Computed values

| Crystal | Space group | Case | Theory | Remark | Result |
|---|---|---|---|---|---|
| Ag₃UI₂F₆ | C2/m, no. 12 | - | r2SCAN+U | - | hole effective mass at 4° from the normal to the ab plane 0.80 m_0; hole eff. mass (b direction) 1.2 m_0; hole band mass in a direction inclined at 4° to [100] 3.4 m_0 |
| amorphous Se₀.₃₇Sb₀.₃₄S₀.₂₉ | - | - | r2SCAN+rVV10 | - | mass per unit volume 4.624 g/cc; average bond distance 2.553 Å |
| Ir(001) on GeO2(0001) (quartz structure) | - | - | r2SCAN+rVV10 | - | equilibrium interface separation deq 3.00 Å |
| Zr₃AuC₂ | P6₃/mmc, no. 194 | - | r2SCAN meta-GGA | - | resistivity × MFP, worst axis 30.5 ×10⁻¹⁶ Ω m²; degree of spin polarization of the current 8 % |
| Ti3Ni2Pt2As4 | Pm | - | r2SCAN meta-GGA | - | density of states at the Fermi level 0.26 per eV per atom |
| In₃PSb₂ | P3̄m1, no. 164 | - | HSE06 hybrid DFT | - | calculated bandgap energy 0.00 eV |
| I4/mcm SrS2(001) on P63mc CdS(10-10) | - | - | r2SCAN+rVV10 with HSE06 band edges | - | hole barrier from the film into the substrate 0.671 eV; electron barrier from the substrate into the film 0.855 eV |
| SrMnSn | P4/nmm, no. 129 | - | r2SCAN meta-GGA | - | Curie–Weiss θ -1080 K |
| Sr₂₀O₈(AsO₃)₅(AsO₄)₃ | P1, no. 1 | (100) slab | r2SCAN meta-GGA | may be polar | surface energy σ 0.81 J m⁻² |
| Mg₂NF | I4₁/amd, no. 141 | - | r2SCAN meta-GGA | - | high-frequency dielectric constant 3.43; phonon contribution to the static permittivity 6.76; index of refraction (n) 1.85; double refraction 0.056; below-bandgap Fresnel reflectance 0.089; αe 4.68 Å³ per formula unit |
| CsKSe | C2/m, no. 12 | on the lattice of CsTlSe | DFT-LDA | - | calculated lowest direct band-gap energy E_dir 1.208 eV |
| Sc₂S₂Se | R3̄m, no. 166 | - | HSE06+D3 | - | lowest optical-branch frequency at the BZ center (negative for an imaginary mode) 83.38 1/cm |